At the r2SCAN meta-GGA level, the (102) surface of ThP2 (Pnma) shows a N2 adsorption energy ΔE_ads in the molecular state from r2SCAN of -0.30 eV.